DFT results

| formula | space group | functional | result |
|---|---|---|---|
| yttrium ruthenium arsenide YRu₂As₂ | I4/mmm | DFT-r2SCAN | electrons per atom (filled shells, As 4p) 3.4; band centre from the Fermi level (filled shells, As 4p) -5.24 eV |
| intermetallic HfMoIr₆ | P4/mmm | DFT-r2SCAN | electrons per atom (filled shells, Hf 5d) 3.1; band centre from the Fermi level (filled shells, Hf 5d) -3.72 eV; electrons per atom (filled shells, Mo 4d) 5.1; band centre from the Fermi level (filled shells, Mo 4d) -3.83 eV; electrons per atom (filled shells, Ir 5d) 7.9; band centre from the Fermi level (filled shells, Ir 5d) -3.59 eV |
| K3GaS3 | P21/c | r²SCAN+rVV10 | electrons per atom (filled shells, K 3p) 6.0; band centre from the valence band top (filled shells, K 3p) -12.94 eV; electrons per atom (filled shells, Ga 4s) 0.9; band centre from the valence band top (filled shells, Ga 4s) -6.80 eV; electrons per atom (filled shells, Ga 4p) 1.8; electrons per atom (filled shells, S 3p) 5.0 |
| scandium sulfide Sc₃S₄ | C2/m | DFT-r2SCAN | electrons per atom (filled shells, Sc 3d) 1.7; electrons per atom (filled shells, S 3p) 4.8; band centre from the Fermi level (filled shells, S 3p) -4.40 eV |
| cobalt diphosphide | Pnnm | DFT-r2SCAN | electrons per atom (filled shells, Co 3d) 7.9; band centre from the Fermi level (filled shells, Co 3d) -2.46 eV; electrons per atom (filled shells, P 3p) 3.4; band centre from the Fermi level (filled shells, P 3p) -4.34 eV |
| c-boron nitride | - | DFT-r2SCAN | electrons per atom (filled shells, B 2p) 1.3; band centre from the valence band top (filled shells, B 2p) -5.07 eV; electrons per atom (filled shells, N 2p) 4.1; band centre from the valence band top (filled shells, N 2p) -4.96 eV |
| titanium copper silicide TiCuSi₂ | P4/nmm | DFT-r2SCAN | electrons per atom (filled shells, Ti 3d) 3.2; band centre from the Fermi level (filled shells, Ti 3d) -1.91 eV; electrons per atom (filled shells, Cu 3d) 9.7; band centre from the Fermi level (filled shells, Cu 3d) -3.72 eV; electrons per atom (filled shells, Si 3p) 3.0; band centre from the Fermi level (filled shells, Si 3p) -3.72 eV |
| yttrium nickel telluride Y₄NiTe₃ | Cmmm | r²SCAN+rVV10 | electrons per atom (filled shells, Y 4d) 2.1; band centre from the Fermi level (filled shells, Y 4d) -2.68 eV; electrons per atom (filled shells, Ni 3d) 8.8; band centre from the Fermi level (filled shells, Ni 3d) -2.05 eV; electrons per atom (filled shells, Te 5s) 1.6; band centre from the Fermi level (filled shells, Te 5s) -12.36 eV |
| La3Cu2In7 | Cmmm | DFT-r2SCAN | electrons per atom (filled shells, La 5d) 2.2; band centre from the Fermi level (filled shells, La 5d) -1.84 eV; electrons per atom (filled shells, La 4f) 0.1; band centre from the Fermi level (filled shells, La 4f) -1.29 eV; electrons per atom (filled shells, Cu 3d) 9.7; band centre from the Fermi level (filled shells, Cu 3d) -3.19 eV |
| C₁₆H₄₀Br₆Mg₄O₅ | I4̄ | r²SCAN+rVV10 | electrons per atom (filled shells, Br 4p) 5.7; band centre from the valence band top (filled shells, Br 4p) -0.90 eV |
| rubidium potassium zinc bromide Rb₂KZnBr₅ | I4/mcm | r²SCAN+rVV10 | electrons per atom (filled shells, Rb 4p) 6.0; band centre from the valence band top (filled shells, Rb 4p) -9.32 eV; electrons per atom (filled shells, K 3p) 6.0; band centre from the valence band top (filled shells, K 3p) -12.51 eV; electrons per atom (filled shells, Zn 3d) 10; band centre from the valence band top (filled shells, Zn 3d) -5.74 eV |
| C₁₀H₁₂N₈S₂Zn | C2/c | r²SCAN+rVV10 | electrons per atom (filled shells, Zn 3d) 9.9; band centre from the valence band top (filled shells, Zn 3d) -5.12 eV; electrons per atom (filled shells, C 2p) 2.6; band centre from the valence band top (filled shells, C 2p) -5.03 eV; electrons per atom (filled shells, N 2p) 3.5; band centre from the valence band top (filled shells, N 2p) -4.48 eV |
| ordered TiCuGe₀.₅Si₀.₅As | P4̄m2 | DFT-r2SCAN | electrons per atom (filled shells, Ti 3d) 3.0; band centre from the Fermi level (filled shells, Ti 3d) -2.39 eV; electrons per atom (filled shells, Cu 3d) 9.7; band centre from the Fermi level (filled shells, Cu 3d) -3.72 eV; electrons per atom (filled shells, Ge 4s) 1.3; band centre from the Fermi level (filled shells, Ge 4s) -9.36 eV |
| vanadium selenide V₂Se | C2/m | DFT-r2SCAN | electrons per atom (filled shells, V 3d) 4.0; band centre from the Fermi level (filled shells, V 3d) -1.63 eV; electrons per atom (filled shells, Se 4p) 4.5; band centre from the Fermi level (filled shells, Se 4p) -4.82 eV |
| NiRuAl2 | P4/mmm | DFT-r2SCAN | electrons per atom (filled shells, Ni 3d) 8.9; band centre from the Fermi level (filled shells, Ni 3d) -2.15 eV; electrons per atom (filled shells, Ru 4d) 7.7; band centre from the Fermi level (filled shells, Ru 4d) -2.36 eV; electrons per atom (filled shells, Al 3p) 2.2; band centre from the Fermi level (filled shells, Al 3p) -4.12 eV |
| intermetallic RuRh₅ | P4/mmm | DFT-r2SCAN | electrons per atom (filled shells, Ru 4d) 7.1; band centre from the Fermi level (filled shells, Ru 4d) -3.21 eV; electrons per atom (filled shells, Rh 4d) 8.1; band centre from the Fermi level (filled shells, Rh 4d) -3.17 eV |
| yttrium aluminum oxide Y₃AlO₆ | Cmc2₁ | DFT-r2SCAN | electrons per atom (filled shells, Y 4d) 1.2; band centre from the valence band top (filled shells, Y 4d) -2.35 eV; electrons per atom (filled shells, Al 3p) 0.7; band centre from the valence band top (filled shells, Al 3p) -3.03 eV; electrons per atom (filled shells, O 2p) 5.0; band centre from the valence band top (filled shells, O 2p) -1.84 eV |
| lanthanum oxide bromide | P4/nmm | DFT-r2SCAN | electrons per atom (filled shells, Br 4p) 5.4; band centre from the valence band top (filled shells, Br 4p) -1.42 eV |
| VIr3Ga2 | P4/mmm | DFT-r2SCAN | electrons per atom (filled shells, V 3d) 3.8; band centre from the Fermi level (filled shells, V 3d) -2.43 eV; electrons per atom (filled shells, Ir 5d) 8.0; band centre from the Fermi level (filled shells, Ir 5d) -3.40 eV; electrons per atom (filled shells, Ga 4s) 1.0; band centre from the Fermi level (filled shells, Ga 4s) -8.48 eV |
| barium nickel tin oxide Ba₃NiSn₂O₉ | P3̄m1 | r²SCAN+U | electrons per atom (filled shells, Ba 5p) 5.9; band centre from the Fermi level (filled shells, Ba 5p) -10.04 eV; electrons per atom (filled shells, Ni 3d) 8.0; band centre from the Fermi level (filled shells, Ni 3d) -3.39 eV; electrons per atom (filled shells, Sn 5s) 0.6; band centre from the Fermi level (filled shells, Sn 5s) -6.75 eV |
| scandium titanium vanadium oxide ScTiV₂O₆ | R3 | r²SCAN+U | electrons per atom (filled shells, O 2p) 5.0; band centre from the valence band top (filled shells, O 2p) -4.99 eV |
| intermetallic Nb₁₄WIn | P4/mmm | DFT-r2SCAN | electrons per atom (filled shells, In 5p) 2.3; band centre from the Fermi level (filled shells, In 5p) -2.75 eV |
| Cs3KTl2H6 | P-3m1 | r²SCAN+rVV10 | electrons per atom (filled shells, Cs 5p) 5.9; band centre from the valence band top (filled shells, Cs 5p) -8.98 eV; electrons per atom (filled shells, K 3p) 6.0; band centre from the valence band top (filled shells, K 3p) -14.14 eV; electrons per atom (filled shells, Tl 6s) 1.6; band centre from the valence band top (filled shells, Tl 6s) -4.89 eV |
| calcium indium nitride Ca₇In₃N₂ | Cmmm | DFT-r2SCAN | electrons per atom (filled shells, In 5s) 1.5; band centre from the Fermi level (filled shells, In 5s) -5.11 eV; electrons per atom (filled shells, In 5p) 3.1; band centre from the Fermi level (filled shells, In 5p) -1.04 eV; electrons per atom (filled shells, N 2p) 4.9; band centre from the Fermi level (filled shells, N 2p) -1.86 eV |
| LaY3Bi4 | Cmmm | r²SCAN+rVV10 | electrons per atom (filled shells, Bi 6p) 3.8; band centre from the Fermi level (filled shells, Bi 6p) -2.16 eV |
| praseodymium ruthenium chloride Pr₃RuCl₃ | Pnma | r²SCAN+rVV10 | electrons per atom (filled shells, Pr 5d) 2.0; band centre from the Fermi level (filled shells, Pr 5d) -2.30 eV; electrons per atom (filled shells, Ru 4d) 7.4; band centre from the Fermi level (filled shells, Ru 4d) -1.79 eV; electrons per atom (filled shells, Cl 3p) 5.4; band centre from the Fermi level (filled shells, Cl 3p) -5.96 eV |
| intermetallic YRuGa₄ | Pmma | DFT-r2SCAN | electrons per atom (filled shells, Ga 4p) 2.0; band centre from the Fermi level (filled shells, Ga 4p) -3.44 eV |
| intermetallic W₂Ir₉Pd | P4/mmm | DFT-r2SCAN | electrons per atom (filled shells, W 5d) 4.8; band centre from the Fermi level (filled shells, W 5d) -4.05 eV; electrons per atom (filled shells, Ir 5d) 7.8; band centre from the Fermi level (filled shells, Ir 5d) -3.75 eV; electrons per atom (filled shells, Pd 4d) 9.2; band centre from the Fermi level (filled shells, Pd 4d) -3.44 eV |
| intermetallic Cu₂FeGa | P4/mmm | DFT-r2SCAN | electrons per atom (filled shells, Ga 4p) 2.7; band centre from the Fermi level (filled shells, Ga 4p) -4.11 eV |
| lanthanum rhodium iridium antimonide La₂Rh₃IrSb₄ | P4̄m2 | DFT-r2SCAN | electrons per atom (filled shells, La 5d) 2.2; band centre from the Fermi level (filled shells, La 5d) -2.49 eV; electrons per atom (filled shells, La 4f) 0.2; band centre from the Fermi level (filled shells, La 4f) -1.80 eV; electrons per atom (filled shells, Rh 4d) 8.5; band centre from the Fermi level (filled shells, Rh 4d) -2.77 eV |
| intermetallic YMg₅Pd₆ | P2/m | DFT-r2SCAN | electrons per atom (filled shells, Y 4d) 2.2; band centre from the Fermi level (filled shells, Y 4d) -2.95 eV; electrons per atom (filled shells, Pd 4d) 9.6; band centre from the Fermi level (filled shells, Pd 4d) -3.26 eV |
| intermetallic La₉In₄ | I4/m | DFT-r2SCAN | electrons per atom (filled shells, La 5d) 2.2; band centre from the Fermi level (filled shells, La 5d) -1.15 eV; electrons per atom (filled shells, La 4f) 0.1; band centre from the Fermi level (filled shells, La 4f) -0.75 eV; electrons per atom (filled shells, In 5s) 1.2; band centre from the Fermi level (filled shells, In 5s) -5.29 eV |